When Bi1 Lu3 O6 Sb2 (C2/m, no. 12) is calculated with GGA-PBEsol, the bulk modulus is 121 GPa.